Formula, Space group, Theory, Unit cell volume [Å³], Number of atoms in the cell
SnCdNa2S4, I-4, r2SCAN+rVV10, 413.9, 16